Calculated properties

Crystal, Space group, Functional, Result
Al2InAs2Sb, I-4m2, PET-OMAD-S (machine-learned potential), lowest optical phonon at the zone centre (negative if imaginary) 59.40 cm⁻¹; mean lattice thermal conductivity at 300 K 18.32 W/(m K); lattice thermal conductivity across the c axis at 300 K 20.64 W/(m K); mean lattice thermal conductivity at 300 K with a single isotope of each element 18.43 W/(m K)
anti-Ruddlesden–Popper Ca4As2O, I4/mmm, PBE, mean electron effective mass 0.27 m_e
cesium calcium fluoride (Cs2CaF4), I4/mmm, r2SCAN+rVV10, calculated band gap 7.0 eV
MnCoRhGe, F-43m, r2SCAN, volume 13 Å³/atom
ScIn2GaCl6, Fm-3m, r2SCAN+rVV10, calculated band gap 2.2 eV
tantalum vanadium boride (Ta2V3B4), Immm, r2SCAN, formation energy -0.8 eV/atom
Ca2MnO2(OH)3, P-1, r2SCAN+U+rVV10, density 2.97 g/cm³; energy above competing phases 38 meV/atom
NbTiSiGe, Cmm2, r2SCAN, lattice constant a 3.608 Å; lattice constant b 4.640 Å; lattice constant c 7.549 Å; density 6.345 g/cm³; mean distance to the nearest neighbour 2.571 Å